Calculated properties

formula & system & functional & remark & result \\
\hline
glassy aluminum-silicon-oxygen (25 at.% Al, 12.5 at.% Si and 62.5 at.% O) & H$_{O}$ defect & DFT-HSE06 & this method failed its lab check; a learned potential made the glass; HSE06 spreads holes too much in silica; the carrier often lies away from the defect & standard deviation over sites of the transition level above valence band (+1/-1) 0.29 eV \\
glassy aluminum-hafnium-oxygen (25 at.% Al, 12.5 at.% Hf and 62.5 at.% O) & B$_{i}$ defect & DFT-HSE06 & this method failed its lab check; a learned potential made the glass & standard deviation over sites of the transition level above valence band (+3/+2) 0.38 eV; standard deviation over sites of the transition level above valence band (+2/+1) 0.61 eV; standard deviation over sites of the transition level above valence band (+3/+1) 0.41 eV \\
glassy aluminum-magnesium-oxygen (28.6 at.% Al, 14.3 at.% Mg and 57.1 at.% O) & Nb$_{Al}$ defect & DFT-HSE06 & this method failed its lab check; a learned potential made the glass & standard deviation over sites of the transition level above valence band (+2/+1) 0.12 eV; standard deviation over sites of the transition level above valence band (+1/0) 0.08 eV; standard deviation over sites of the transition level above valence band (0/-1) 0.46 eV \\
amorphous CaMgSi2O6 & Fe on Mg's site & DFT-HSE06 & this method failed its lab check; a learned potential made the glass; HSE06 spreads holes too much in silica & standard deviation over sites of the transition level above valence band (+1/0) 0.34 eV; standard deviation over sites of the transition level above valence band (0/-1) 0.36 eV \\
glassy strontium-titanium-oxygen (20 at.% Sr, 20 at.% Ti and 60 at.% O) & Na$_{i}$ defect & DFT-HSE06 & this method failed its lab check; a learned potential made the glass; the carrier often lies away from the defect & standard deviation over sites of the transition level above valence band (+1/0) 0.17 eV \\
amorphous WO3 & S on O's site & DFT-HSE06 & this method failed its lab check; a learned potential made the glass & standard deviation over sites of the transition level above valence band (+2/+1) 0.34 eV; standard deviation over sites of the transition level above valence band (+1/0) 0.47 eV; standard deviation over sites of the transition level above valence band (+2/0) 0.37 eV \\
glassy titanium-oxygen (33.3 at.% Ti and 66.7 at.% O) & N$_{O}$ defect & DFT-HSE06 & this method failed its lab check; a learned potential made the glass & standard deviation over sites of the transition level above valence band (+1/0) 0.31 eV; standard deviation over sites of the transition level above valence band (0/-1) 0.16 eV; standard deviation over sites of the transition level above valence band (+1/-1) 0.20 eV \\